| Crystal | Symmetry | Theory | Result |
|---|---|---|---|
| BaIrRhB₂ | I4̄m2 | r2SCAN-L | unit cell volume (Z = 2) 177.1 Å³ |
| FeZrF₆ | P1̄ | r2SCAN+U | unit cell volume 123.8 Å³; number of formula units Z 1 |
| K₃Pm₂SmTe₆ | C2/m | r2SCAN+rVV10 | conventional cell volume 871.0 Å³; number of atoms in the cell 24 |
| MgRu₂O₅ | C2/m | r²SCAN | volume of the unit cell (Z = 20) 1645 Å³; volume per atom 10.28 Å³ |